Simulation summary

## Au$_{2}$CuAl in P4/mmm, No. 123
AM05 results
unit-cell volume (Z = 1): 59.55 Å³

## Ti2CoNiSi2 in Pmc21
PET-OMat-S (machine-learned potential) results
unit-cell volume: 157.3 Å³
number of atoms in the cell: 12

## Ca2SnTe3 in P-3m1
r²SCAN+rVV10 results
unit-cell volume (6 atoms): 193.2 Å³
volume per atom: 32.20 Å³

## Sc2B3N5 in I-4m2
MACE-MPA-0 (machine-learned potential) results
unit-cell volume (20 atoms): 176.5 Å³
volume per atom: 8.824 Å³

## Li$_{2}$Lu$_{2}$Pd$_{2}$SnSi in R3m, No. 160
DFT (PBEsol) results
unit-cell volume (hexagonal axes, 24 atoms): 399.6 Å³
volume per atom: 16.65 Å³

## Mg$_{3}$Pt$_{3}$Ga$_{2}$ in Immm, No. 71
PET-OMat-S (machine-learned potential) results
unit-cell volume (16 atoms): 257.5 Å³

## Ta$_{6}$MoW$_{3}$ in Amm2, No. 38
HISS results
unit-cell volume: 338.9 Å³
number of atoms in the cell: 20

## Li$_{4}$MnVAs$_{3}$O$_{12}$ in P1, No. 1
PET-OMat-S (machine-learned potential) results
unit-cell volume (42 atoms): 536.0 Å³

## ScAgGa$_{2}$ in P4/mmm, No. 123
MACE-MPA-0 (machine-learned potential) results
unit-cell volume: 72.13 Å³
number of atoms in the cell: 4
volume per atom: 18.03 Å³

## SrPtAs in P-6m2, No. 187
MACE-MPA-0 (machine-learned potential) results
unit-cell volume: 71.55 Å³
number of atoms in the cell: 3

## Ba$_{3}$Sc$_{2}$Cu$_{2}$O$_{5}$S$_{2}$ in I4/mmm, No. 139
DFT (r2SCAN) results
unit-cell volume: 466.4 Å³
number of atoms in the cell: 28

## Sr3Fe2O5 in Immm
r²SCAN+U results
unit-cell volume: 291.2 Å³
number of atoms in the cell: 20
volume per atom: 14.56 Å³

## MgCdZn3Te5 in R3m
DFT (PBEsol) results
unit-cell volume (hexagonal axes): 904.7 Å³
number of formula units Z: 3

## BaCa$_{2}$I$_{2}$Br$_{4}$ in C2, No. 5
PET-MAD-S 1.6 (machine-learned potential) results
unit-cell volume: 710.0 Å³
number of atoms in the cell: 18
volume per atom: 39.44 Å³

## C$_{50}$H$_{56}$F$_{4}$N$_{4}$O$_{2}$ in P-1, No. 2
HSE06+D3(BJ) results
remark: doubtful: the cell isn't fully relaxed
unit-cell volume: 1060 Å³
number of atoms in the cell: 116

## CaPtAl$_{4}$Si$_{2}$ in P-3m1, No. 164
DFT (PBEsol) results
unit-cell volume (Z = 3): 467.5 Å³
volume per atom: 19.48 Å³

## Fr$_{2}$AgTaS$_{4}$ in Fddd, No. 70
HSEsol results
unit-cell volume (Z = 8): 2126 Å³

## La$_{2}$CuSi in Amm2, No. 38
DFT (r2SCAN) results
unit-cell volume: 206.1 Å³
number of formula units Z: 2

## CaBi$_{2}$NbO$_{6}$ in R3, No. 146
DFT (r2SCAN) results
unit-cell volume (hexagonal axes): 432.5 Å³
number of atoms in the cell: 30

## B$_{2}$AsBi in R3m, No. 160
DFT (r2SCAN) results
unit-cell volume (hexagonal axes, 24 atoms): 410.0 Å³
volume per atom: 17.08 Å³

## K$_{2}$CaH$_{2}$F$_{2}$ in I4/mmm, No. 139
r²SCAN+rVV10 results
unit-cell volume (Z = 2): 265.3 Å³

## NbRu$_{4}$Ge$_{3}$ in I4/mmm, No. 139
DFT (r2SCAN) results
unit-cell volume: 227.9 Å³
number of atoms in the cell: 16

## LaBiAl$_{2}$O$_{6}$ in P4$_{2}$/mcm, No. 132
DFT (r2SCAN) results
unit-cell volume (Z = 2): 215.9 Å³

## Hf2CrN in P63/mmc
hybrid DFT (HSE06) results
remark: not the ground state; doubtful
unit-cell volume: 131.3 Å³
number of formula units Z: 2